Q: What does r2SCAN+D4 give for smithsonite (zinc carbonate)?
A: The formation energy from the elements is -1.61 eV/atom.
Measurements on it find a formation enthalpy of -812.78 kJ/mol (298.15 K).

Q: What does rev-vdW-DF2 give for RbKAgSb (Ama2, No. 40)?
A: The formation energy from the elements is -0.40 eV/atom.

Task: estimate the DFT (r2SCAN) result for Sc$_2$FeAu (P4/mmm, No. 123).
Answer: formation energy from the elements -0.42 eV/atom

Q: What does r2SCAN+U give for Ba$_2$CuZnCr$_2$F$_{14}$ (C2/c, No. 15)?
A: The formation energy from the elements is -3.18 eV/atom.

Q: What does DFT (r2SCAN) give for tetragonal TmB2C2 (No. 127)?
A: The formation energy from the elements is -0.55 eV/atom.

Q: What does DFT (r2SCAN) give for Nb$_2$RhPd (P4/mmm, No. 123)?
A: The formation energy from the elements is -0.38 eV/atom.

Task: estimate the DFT (r2SCAN) result for Ag$_2$V$_2$O$_7$ (C2/m, No. 12).
Answer: formation energy from the elements -1.63 eV/atom

Task: estimate the DFT (r2SCAN) result for NiPt$_2$Si$_4$ (R$\bar{3}$m, No. 166).
Answer: formation energy from the elements -0.47 eV/atom